- BaHgO2 [R-3m]: r2SCANh calculated least direct gap 3.82 eV, density 6.47 g/cm³